First-principles data

According to r2SCAN+rVV10, PdV2S6 (C2/m) has a hull distance of 70 meV/atom, an atomisation energy per atom of 4.39 eV/atom, a N(EF) of 0.15 per eV per atom, a γ_band of 3.24 mJ/(mol K²) and a D_calc of 4.21 g/cm^3.

According to r2SCAN+rVV10, Sr2AgAs (Amm2) has a hull distance of 111 meV/atom, an atomisation energy per atom of 3.36 eV/atom, a N(EF) of 0.08 per eV per atom, a γ_band of 0.76 mJ/(mol K²) and a D_calc of 5.13 g/cm^3.

According to r²SCAN, TiAuZn2 (F-43m) has a hull distance of 46 meV/atom, an atomisation energy per atom of 3.04 eV/atom, a N(EF) of 0.47 per eV per atom, a γ_band of 4.40 mJ/(mol K²), a D_calc of 10.16 g/cm^3 and a formation enthalpy with spin-orbit coupling of -0.300 eV/atom.

At the r²SCAN level, Eu4N2BrCl (P-6m2) shows a hull distance of 2 meV/atom, an atomisation energy per atom of 4.31 eV/atom, a N(EF) of 0.64 per eV per atom, a γ_band of 12.08 mJ/(mol K²) and a D_calc of 7.18 g/cm^3.